Calculated properties

Calculations on V2S3 (P21/m) with r²SCAN yield a unit-cell volume (Z = 2) of 172.4 Å³ and a volume per atom of 17.24 Å³.
With r²SCAN+U, we obtain for Tl2MoF5 (C2/c) a volume of the conventional unit cell of 578.6 Å³ and a number of atoms in the cell of 32.
With r²SCAN+rVV10, we obtain for ZnCl2 (I-42d) a unit cell volume of 288.4 Å³, a number of formula units Z of 4 and a volume per atom of 24.03 Å³.
With r²SCAN+rVV10, we obtain for Ga3CrTe6 (C2/m, no. 12) a cell volume of 1199 Å³ and a number of atoms in the cell of 40.